According to r²SCAN+U shifted to the HSE06 gap, Sc2CrF8 in C2/m, #12 has a refractive index at long wavelengths of 1.54, an electronic permittivity of 2.36, a refractive index at 589 nm of 1.55, a birefringence at long wavelengths of 0.044, a birefringence at 589 nm of 0.043 and a Abbe number of 53.

At the r²SCAN+U level, MgMnGeO4 in Imma, #74 shows a mean Bader charge (Mg) of 1.75 e, a mean Bader charge (Mn) of 1.51 e, a mean Bader charge (Ge) of 2.48 e and a mean Bader charge (O) of -1.44 e.

According to r²SCAN+U, Fe4OF6 in P4_2/nmc, #137 has a rms displacement at 298 K (Fe, c) of 0.081 Å, a rms displacement at 298 K (Fe, perpendicular to c) of 0.090 Å, a rms displacement at 298 K (O, c) of 0.085 Å, a rms displacement at 298 K (O, perpendicular to c) of 0.084 Å, a rms displacement at 298 K (F, c) of 0.101 Å and a rms displacement at 298 K (F, perpendicular to c) of 0.110 Å.

At the DFT (r2SCAN) level, Hf2ZrCu6 in P6/mmm, #191 shows a field gradient Vzz (Hf) of 10.5 ×10²¹ V/m², a field gradient's asymmetry (Hf) of 0.00, a quadrupole coupling size (Hf) of 852 MHz, a highest NQR line (Hf) of 183 MHz, a field gradient Vzz (Zr) of 6.95 ×10²¹ V/m² and a field gradient's asymmetry (Zr) of 0.00.

According to DFT (r2SCAN), ZrNi2Si2 in I4/mmm, #139 has a lowest optical phonon at the zone centre (negative if imaginary) of 168.8 cm⁻¹.

According to DFT (r2SCAN), DyBi2O4Cl in P4/mmm, #123 has an energy of formation of -2.24 eV/atom.

At the DFT (r2SCAN) level, ScNbCoRu in P4mm, #99 shows a colour CIELAB (L*) of 78, a colour CIELAB (a*) of -2, a colour CIELAB (b*) of -1 and a colour CIELAB (C*) of 2.

According to DFT (r2SCAN), CaCu2Au2Al8 in C2/m, #12 (remark: doubtful: the cell and its end members may not have kept one structure) has an energy of mixing from CaCu4Al8 and CaAu4Al8 in the I4/mmm structure of -20.45 meV/atom.